With HSE06, we obtain for MnPdCl6 (R-3) a unit-cell volume (hexagonal axes) of 538.3 Å³ and a number of formula units Z of 3. With r2SCAN, we obtain for CrB-type ThRh a unit cell volume of 185.6 Å³ and a number of formula units Z of 4. Calculations on YCu3Ru4O12 (Im-3) with r2SCAN yield a cell volume V (Z = 2) of 409.6 Å³ and a volume per atom of 10.24 Å³. With PBEsol, we obtain for Sc8C2N2Se3S (C2/m) a unit cell volume of 482.7 Å³ and a number of formula units Z of 2. With r2SCAN, we obtain for Cd3ZnS3Se (Cm) a unit cell volume of 394.7 Å³ and a number of atoms in the cell of 16. Calculations on Rh4GaSi3 (Pm) with r2SCAN yield a cell volume V (8 atoms) of 110.6 Å³ and a volume per atom of 13.83 Å³. Calculations on CuAuLi8 (I4_1/a) with PBEsol yield a volume of the unit cell (40 atoms) of 633.7 Å³ and a volume per atom of 15.84 Å³. Calculations on Ti2CuAl (Pmmm) with EAM (force field) (remark: doubtful: it relaxed to a cell whose proportions differ from the given one's by over 8%) yield a cell volume (Z = 1) of 64.22 Å³. Calculations on CsLaCdSe3 (Cmcm) with PET-OMat-S (machine-learned potential) yield a cell volume V (Z = 4) of 852.2 Å³. Calculations on MnCoPd3Fe3 (Pmm2) with PBE yield a conventional cell volume of 108.6 Å³, a number of atoms in the cell of 8 and a volume per atom of 13.57 Å³. Calculations on SrMg2In2 (I4/mmm) with r2SCAN yield a cell volume V (Z = 2) of 284.0 Å³. Calculations on Nb2VRh (P4/mmm) with r2SCAN yield a conventional cell volume of 62.88 Å³ and a number of formula units Z of 1. With r2SCAN, we obtain for NH4Cl3 (R3m) a volume of the conventional unit cell (hexagonal axes, Z = 3) of 336.0 Å³ and a volume per atom of 14.00 Å³. With r2SCAN, we obtain for K4LiAg3Ti2S8 (P1) a volume of the conventional unit cell of 446.3 Å³ and a number of atoms in the cell of 18. Calculations on Ti2V3Ni (R-3m) with vdW-DF2 yield a unit-cell volume (hexagonal axes) of 269.7 Å³ and a number of atoms in the cell of 18. With r2SCAN+rVV10, we obtain for Cs2NaEuBr6 (Fm-3m) a unit cell volume of 1445 Å³ and a number of atoms in the cell of 40. With r2SCAN, we obtain for CaAl2S4 (calcium thioaluminate) (I422) a unit cell volume (Z = 2) of 308.1 Å³. With r2SCAN, we obtain for LiAl(CN2)2 (Pnnm) a conventional cell volume (Z = 2) of 157.1 Å³ and a volume per atom of 9.820 Å³. Calculations on AlB3SbAs3 (Cm) with PBEsol yield a unit-cell volume (Z = 2) of 270.7 Å³ and a volume per atom of 16.92 Å³. With r2SCAN, we obtain for Pt5CuP (P4/mmm) a conventional cell volume of 104.0 Å³ and a number of formula units Z of 1. Calculations on Mo3TaC2N2 (R-3m) with PET-OMat-S (machine-learned potential) yield a volume of the conventional unit cell (hexagonal axes) of 252.6 Å³, a number of atoms in the cell of 24 and a volume per atom of 10.53 Å³. With r2SCAN, we obtain for LiPbCl3 (R3c) a unit cell volume (hexagonal axes, 30 atoms) of 738.6 Å³. Calculations on CoNiGeSi (P2_1) with MACE-MPA-0 (machine-learned potential) yield a unit cell volume (8 atoms) of 93.92 Å³. With r2SCAN+D3(BJ)-ATM, we obtain for Na3TaTe4 (R3m) a unit-cell volume (hexagonal axes, 24 atoms) of 756.5 Å³ and a volume per atom of 31.52 Å³. Calculations on Li2MgIn (Fm-3m) with PBEsol yield a volume of the conventional unit cell of 292.0 Å³ and a number of atoms in the cell of 16. With HSE06+D3, we obtain for AgCd2GaS4 (Pmn2_1) a unit cell volume (Z = 2) of 363.2 Å³. Calculations on CaMg5Zn2 (Immm) with HSE06 yield a unit cell volume of 367.3 Å³, a number of atoms in the cell of 16 and a volume per atom of 22.96 Å³. Calculations on La6Au3N2 (I4/mmm) with r2SCAN yield a cell volume of 595.3 Å³ and a number of atoms in the cell of 22. Calculations on ScSbS3 (Pnma) with HSE06+D3 yield a volume of the unit cell of 434.6 Å³, a number of atoms in the cell of 20 and a volume per atom of 21.73 Å³. Calculations on Hg2Cd6S7Se (P3m1) with SevenNet-0 (machine-learned potential) yield a volume of the conventional unit cell (16 atoms) of 431.2 Å³. With r2SCAN, we obtain for Nb3AuN (Cmcm) a unit cell volume of 306.4 Å³ and a number of formula units Z of 4. With PBE, we obtain for ZrMn9In2 (P4/mbm) a volume of the conventional unit cell of 342.2 Å³ and a number of atoms in the cell of 24.